Calculated properties

HfRuPdGa (I-4m2); PET-OMAD-S (machine-learned potential); volume of the conventional unit cell (8 atoms): 122.8 Å³
SnGe2As3 (C2/m, No. 12); r²SCAN+rVV10; volume of the conventional unit cell (Z = 4): 603.1 Å³